DFT results

Fr2Cu2F7 [C2/m] was studied in r2SCAN, where its ΔE_hull equals 74 meV/atom, its mass density equals 5.91 g/cm^3 and its E_form (SOC) equals -2.195 eV per atom.